First-principles data

[r2SCAN] CuGeAsSe in R3m: conventional cell volume (hexagonal axes, 12 atoms) = 260.9 Å³
[PBEsol] Zr6Ni2ON in C2/m: unit cell volume (Z = 2) = 313.2 Å³